Calculations on MgY (Pm-3m, #221) (lattice parameters set to MgLa values) with PBEsol yield a C44 of 32.94 GPa, an aggregate compressional wave velocity VP of 4.121 km/s, a speed of sound (shear waves, polycrystal) of 2.437 km/s and a Debye temperature (elastic) of 259.0 K. In experiments on unstrained MgY (Pm-3m), the C44 is 39 GPa.
Calculations on the neutral Zr self-interstitial (Zr_i) in Sc4ZrO (P-1, #2) (relative to the pure elements, supercell of 36 atoms) with PBEsol yield an E_f of 2.31 eV.
With HSE06, we obtain for TiNbMo2O6 (R3, #146) (pressure: 10 GPa) a magnetic moment of 0.30 μB per atom.
With r2SCAN, we obtain for CsTl5O8 (C2/m, #12) an effective mass of electrons of 0.28 m0.